crystal; symmetry; method; cell volume [Å³]; number of formula units Z
Zn4Ir2Ca; I4/mmm; PBEsol; 215.4; 2